Simulation summary

trigonal Sc$_{2}$Cs$_{2}$Sb$_{2}$O$_{7}$ in P$\bar{3}$m1, No. 164 / r2SCAN / calculated smallest direct gap including spin–orbit coupling (SOC): 4.10 eV